Computed values

We ran GGA-PBEsol on Ag2CdSiS3Te [Cm] (+2.4% biaxial strain in the (001) plane, other dimensions held) and found that its hole mass (harmonic mean over directions) is 0.752 m_e, its energy relative to the unstrained cell is 9.026 meV/atom and its mean in-plane stress, positive in tension is 2.584 GPa.

We ran r²SCAN on RbPaF6 [Cmme] (at 7.5 GPa) (remark: doubtful) and found that its hole mass (harmonic mean over directions) is 5.444 m_e.

When rhombohedral ordered In$_{0.75}$Ga$_{0.25}$S [No. 160] is calculated with rVV10, the hole mass (harmonic mean over directions) is 0.160 m_e, the shear modulus (Hill average) is 16.74 GPa, the Young's modulus (Hill average) is 42.72 GPa, the elastic constant C11 is 77.38 GPa and the elastic constant C12 is 25.32 GPa.

When monoclinic In$_{2}$AlP$_{2}$As [No. 8] is calculated with mBJ, the hole mass (harmonic mean over directions) is 0.286 m_e.

When trigonal Ba$_{2}$MnZnO$_{2}$SeS [No. 156] is calculated with r²SCAN, the hole mass (harmonic mean over directions) is 0.557 m_e and the largest spin moment on one atom is 4.373 μB.

When orthorhombic ordered Cs$_{1.5}$Na$_{1.5}$H$_{2}$F [No. 38] is calculated with DFT-LDA, the hole mass (harmonic mean over directions) is 1.051 m_e.

When corundum-type Mg$_{4}$Ta$_{2}$O$_{9}$ ((0001) biaxial strain, ε = -0.75%) is calculated with GGA-PBEsol (remark: doubtful), the hole mass (harmonic mean over directions) is 1.235 m_e.

We ran vdW-DF3-opt2 on triclinic In$_{6}$Te$_{3}$Se$_{2}$S [No. 1] and found that its hole mass (harmonic mean over directions) is 0.276 m_e.